formula & symmetry & theory & remark & result \\
\hline
Y$_5$Zn$_2$ & C2/c & DFT (r2SCAN) & - & volume of the conventional unit cell 783.4 Å³; number of formula units Z 4 \\
AgIn5 & P4/mmm & vdW-DF3-opt2 & - & cell volume V 147.6 Å³; number of atoms in the cell 6 \\
cadmium silicon diarsenide & Pna2$_1$ & DFT (r2SCAN) & - & unit cell volume 384.2 Å³; number of atoms in the cell 16 \\
gadolinium orthochromite & Pnma & rigid-ion Morse (force field) & not the ground state & unit-cell volume 232.6 Å³; number of formula units Z 4 \\
TlY$_3$O$_6$ & Ia$\bar{3}$ & hybrid DFT (HSE06) & - & unit-cell volume 1188 Å³; number of formula units Z 8; volume per atom 14.85 Å³ \\
Rh$_3$Cu & R$\bar{3}$m & PET-OMAD-S (machine-learned potential) & - & conventional cell volume (hexagonal axes) 156.8 Å³; number of atoms in the cell 12 \\
FeRu2Bi & Fm-3m & DFT (r2SCAN) & - & volume of the conventional unit cell 252.6 Å³; number of atoms in the cell 16 \\
gadolinium ruthenate & Fd$\bar{3}$m & DFT (r2SCAN) & - & cell volume V 1072 Å³; number of formula units Z 8 \\
HfPd & P4/nmm & DFT (r2SCAN) & - & cell volume V 72.66 Å³; number of formula units Z 2; volume per atom 18.16 Å³ \\
zinc-blende boron monophosphide & - & revPBE & - & unit cell volume (8 atoms) 95.36 Å³ \\
copper monoxide & P4$_2$/mmc & WC & - & volume of the conventional unit cell 42.82 Å³; number of formula units Z 2; volume per atom 10.71 Å³ \\
wurtzite magnesium selenide & P6$_3$mc & r2SCAN+rVV10 & - & unit-cell volume 104.2 Å³; number of atoms in the cell 4; volume per atom 26.05 Å³ \\
GaTaO4 & P-421m & hybrid DFT (HSE06) & - & unit-cell volume 129.9 Å³; number of formula units Z 2; volume per atom 10.83 Å³ \\
ZnGa35N36 & P3m1 & DFT (r2SCAN) & - & unit-cell volume (Z = 1) 820.1 Å³; volume per atom 11.39 Å³ \\
BaRhPdSb$_2$ & P4/nmm & PET-MAD-S 1.6 (machine-learned potential) & - & volume of the unit cell (Z = 2) 237.0 Å³; volume per atom 23.70 Å³ \\
ScRhZn$_2$Cd$_2$ & Imm2 & DFT (r2SCAN) & - & cell volume (12 atoms) 201.8 Å³ \\
InTeI & P21/c & r2SCAN+D3(BJ) & - & unit cell volume (Z = 4) 473.4 Å³ \\
LiTi$_2$N$_3$ & Cmcm & r2SCAN+rVV10 & - & unit cell volume (Z = 4) 264.7 Å³; volume per atom 11.03 Å³ \\
V$_6$CN$_2$ & P$\bar{3}$1m & MS-PBEl & - & volume of the unit cell (9 atoms) 95.37 Å³ \\
Si$_7$C & I$\bar{4}$2m & DFT (PBEsol) & - & unit cell volume (16 atoms) 272.6 Å³; volume per atom 17.04 Å³ \\
SrCdGe2As4 & P1 & DFT (PBEsol) & - & cell volume (24 atoms) 599.9 Å³ \\
CdSnSe & Cmme & PET-OMat-S (machine-learned potential) & - & unit cell volume (12 atoms) 331.1 Å³ \\
Ag$_2$MgGeTe$_4$ & I$\bar{4}$ & r2SCAN+rVV10 & - & unit cell volume (Z = 2) 502.4 Å³; volume per atom 31.40 Å³ \\
kesterite copper zinc tin sulphide & - & SevenNet-l3i5 (machine-learned potential) & - & cell volume V 326.2 Å³; number of formula units Z 2; volume per atom 20.39 Å³ \\